Cs<sub>2</sub>RbHfOF<sub>5</sub> (I4mm, no. 107) / r²SCAN / hole effective mass in the ab plane 4.2 m_0 / m*<sub>h</sub>,∥c 50 m_0